Calculations on monoclinic CuNi₃MnO₅ (Cm) with r2SCAN+U yield a volume of the conventional unit cell of 192.0 Å³ and a number of atoms in the cell of 20.

With MACE-MPA-0 (machine-learned potential), we obtain for Ni4SiGe3 (Pm) a unit cell volume of 106.3 Å³ and a number of formula units Z of 1.

Calculations on LiNbO3-type FeInO₃ with HSE06 yield a unit-cell volume (hexagonal axes) of 337.8 Å³ and a number of formula units Z of 6.

With SCAN, we obtain for CrB-type nickel monoboride a unit cell volume (8 atoms) of 62.74 Å³.